Simulation summary

Compound & Space group & Functional & Result \\
\hline
Ga3 Y1 Zn4 & P4/mmm, #123 & r²SCAN & partial DOS of Y 4d states at E$_{F}$ per eV and Y atom 0.42; partial DOS of Zn 3d states at E$_{F}$ per eV and Zn atom 0.010; partial DOS of Ga 4s states at E$_{F}$ per eV and Ga atom 0.030; partial DOS of Ga 4p states at E$_{F}$ per eV and Ga atom 0.27 \\
Cu2 Li1 O2 & Pnma, #62 & r2SCAN shifted to the HSE06 gap & computed absorption onset relative to the band gap 0.23 eV; direct optical absorption onset E$_{onset}$ at 10 μm⁻¹ 3.07 eV; 589 nm absorption coefficient due to k-conserving transitions 0.00 per μm; ideal solar conversion efficiency of a 0.5 micron thick PV cell without phonon-assisted absorption 9.0 % \\
Co1 Ga1 O4 Tl1 & Imma, #74 & r2SCAN+U & average Bader volume of Tl 14.2 Å3; average Bader volume of Co 9.2 Å3; average Bader volume of Ga 9.4 Å3; average Bader volume of O 12.8 Å3 \\
Bi1 F6 Rh1 & R-3, #148 & r²SCAN & electronic part of the relative permittivity (ε$_{el}$) 3.35; ionic dielectric constant 6.13; real part of the refractive index 1.83; birefringence 0.079; R (below E$_{g}$) 0.086; α$_{e}$ 12.3 Å³ per formula unit \\